Computed values

Task: estimate the r²SCAN+U result for orthorhombic F2La2NiO3 (#66).
Answer: lanthanum 5d occupation number per atom 1.1, lanthanum 5d band centre (filled states only, valence band top at zero) -3.05 eV, lanthanum 4f occupation number per atom 0.2, lanthanum 4f band centre (filled states only, valence band top at zero) -2.05 eV, nickel 3d occupation number per atom 8.2 and nickel 3d band centre (filled states only, valence band top at zero) -3.02 eV

Task: estimate the DFT-r2SCAN result for cubic La4Pb3 (#220).
Answer: lanthanum 5d occupation number per atom 2.0, La 5d-band center vs. E_F (occupied states) -1.72 eV, lanthanum 4f occupation number per atom 0.1, La 4f-band center vs. E_F (occupied states) -1.12 eV, lead 6s occupation number per atom 1.5 and Pb 6s-band center vs. E_F (occupied states) -8.34 eV

Task: estimate the DFT-r2SCAN result for Ba2AlRuO6 (R-3m).
Answer: barium 5p occupation number per atom 5.9, barium 5p band centre (filled states only, valence band top at zero) -10.83 eV, aluminum 3p occupation number per atom 0.6, aluminum 3p band centre (filled states only, valence band top at zero) -4.37 eV, ruthenium 4d occupation number per atom 5.7 and ruthenium 4d band centre (filled states only, valence band top at zero) -4.05 eV

Q: What does DFT-r2SCAN give for orthorhombic AuPdScY (#38)?
A: The yttrium 4d occupation number per atom is 2.1, the Y 4d-band center vs. E_F (occupied states) is -2.53 eV, the scandium 3d occupation number per atom is 1.7, the Sc 3d-band center vs. E_F (occupied states) is -1.92 eV, the palladium 4d occupation number per atom is 9.3 and the Pd 4d-band center vs. E_F (occupied states) is -3.35 eV.

Task: estimate the r²SCAN+U+rVV10 result for triclinic Br2CuFeI2 (#1).
Answer: copper 3d occupation number per atom 9.8, copper 3d band centre (filled states only, valence band top at zero) -1.01 eV, iron 3d occupation number per atom 6.1, iron 3d band centre (filled states only, valence band top at zero) -5.94 eV, iodine 5p occupation number per atom 5.4 and iodine 5p band centre (filled states only, valence band top at zero) -2.26 eV

Q: What does DFT-r2SCAN give for La2Pt4CuZn3 (P-4m2)?
A: The copper 3d occupation number per atom is 9.8, the Cu 3d-band center vs. E_F (occupied states) is -2.69 eV, the zinc 3d occupation number per atom is 9.9 and the Zn 3d-band center vs. E_F (occupied states) is -7.38 eV.

Q: What does r²SCAN+rVV10 give for monoclinic C8H7NO3 (#7)?
A: The nitrogen 2p occupation number per atom is 3.8 and the nitrogen 2p band centre (filled states only, valence band top at zero) is -6.06 eV.

Q: What does r²SCAN+rVV10 give for monoclinic C14H12N2O6 (#14)?
A: The carbon 2p occupation number per atom is 2.8, the carbon 2p band centre (filled states only, valence band top at zero) is -4.80 eV, the hydrogen 1s occupation number per atom is 0.7, the hydrogen 1s band centre (filled states only, valence band top at zero) is -5.57 eV, the oxygen 2p occupation number per atom is 4.3 and the oxygen 2p band centre (filled states only, valence band top at zero) is -3.64 eV.

Q: What does DFT-r2SCAN give for rhombohedral AsCa2Pt3 (#166)?
A: The platinum 5d occupation number per atom is 9.1, the Pt 5d-band center vs. E_F (occupied states) is -3.47 eV, the arsenic 4s occupation number per atom is 1.7, the As 4s-band center vs. E_F (occupied states) is -11.83 eV, the arsenic 4p occupation number per atom is 3.8 and the As 4p-band center vs. E_F (occupied states) is -4.66 eV.

Task: estimate the DFT-r2SCAN result for orthorhombic AuLa4LiO8 (#65).
Answer: lanthanum 5d occupation number per atom 1.2, lanthanum 5d band centre (filled states only, valence band top at zero) -2.01 eV, lanthanum 4f occupation number per atom 0.2, lanthanum 4f band centre (filled states only, valence band top at zero) -1.07 eV, gold 5d occupation number per atom 8.7 and gold 5d band centre (filled states only, valence band top at zero) -4.33 eV

Q: What does DFT-r2SCAN give for tetragonal Ga3Ir4ScY2 (#115)?
A: The gallium 4s occupation number per atom is 1.2, the Ga 4s-band center vs. E_F (occupied states) is -7.23 eV, the gallium 4p occupation number per atom is 2.3 and the Ga 4p-band center vs. E_F (occupied states) is -3.30 eV.

Task: estimate the DFT-r2SCAN result for triclinic Er2(C2O4)(HPO3)2·4H2O (#2).
Answer: phosphorus 3p occupation number per atom 1.4, phosphorus 3p band centre (filled states only, valence band top at zero) -4.99 eV, oxygen 2p occupation number per atom 4.9 and oxygen 2p band centre (filled states only, valence band top at zero) -2.82 eV

Q: What does DFT-r2SCAN give for triclinic Ca8Ge5O28Si3Zn4 (#1)?
A: The silicon 3p occupation number per atom is 0.9, the silicon 3p band centre (filled states only, valence band top at zero) is -3.91 eV, the oxygen 2p occupation number per atom is 5.2 and the oxygen 2p band centre (filled states only, valence band top at zero) is -2.26 eV.

Q: What does DFT-r2SCAN give for triclinic Bi3O7Sb (#2)?
A: The bismuth 6s occupation number per atom is 1.8, the bismuth 6s band centre (filled states only, valence band top at zero) is -8.22 eV, the bismuth 6p occupation number per atom is 1.3, the bismuth 6p band centre (filled states only, valence band top at zero) is -3.75 eV, the antimony 5s occupation number per atom is 0.7 and the antimony 5s band centre (filled states only, valence band top at zero) is -8.30 eV.

Task: estimate the r²SCAN+rVV10 result for rhombohedral As2CaSn2 (#166).
Answer: tin 5s occupation number per atom 1.6, Sn 5s-band center vs. E_F (occupied states) -7.39 eV, tin 5p occupation number per atom 2.2, arsenic 4s occupation number per atom 1.7, As 4s-band center vs. E_F (occupied states) -11.73 eV and arsenic 4p occupation number per atom 4.1

Q: What does DFT-r2SCAN give for orthorhombic InSn4 (#71)?
A: The tin 5p occupation number per atom is 2.2 and the Sn 5p-band center vs. E_F (occupied states) is -3.33 eV.